DFT results

crystal & symmetry & case & experimental value & method & result \\
\hline
rock-salt ytterbium monotelluride & - & - & - & BLYP & isotropic shear modulus 24.5 GPa; isotropic Young's modulus 58.8 GPa; isotropic Poisson ratio ν 0.201; second-order elastic constant C11 78.3 GPa; second-order elastic constant C12 10.1 GPa; second-order elastic constant C13 10.1 GPa \\
Sr4SbBiO & I4mm & - & - & DFT-r2SCAN & lowest zone-centre optic mode frequency (negative when imaginary) 59.72 cm⁻¹; mean phonon thermal conductivity κph at a temperature of 300 K 2.174 W m⁻¹ K⁻¹; 300 K lattice thermal conductivity (LTC) transverse to the c axis 2.611 W m⁻¹ K⁻¹; lattice thermal conductivity κL along c at 300 K 1.300 W m⁻¹ K⁻¹; lattice thermal conductivity (κxx + κyy + κzz)/3 at 300 K with one isotope per element 2.179 W m⁻¹ K⁻¹ \\
BaAl4O7 & Pnma & oxygen 1s core state, reference: IrO2, in space group 136 & - & DFT-r2SCAN & binding energy below the valence band edge 528.52 eV; core-level shift -1.48 eV; initial-state term of the binding energy shift ΔEB -4.21 eV; final-state relaxation component of ΔBE 2.73 eV \\
2H-SnS2 & P-3m1 & (0001) surface, ending in S over Sn, from the bulk band edges & SnS2 (P-3m1): surface electron affinity 4.16 eV (single crystal, 300 K, slight surface contamination, possible band bending, XPS and IPES) & DFT-HSE06 & conduction band minimum below the vacuum level 5.0 eV \\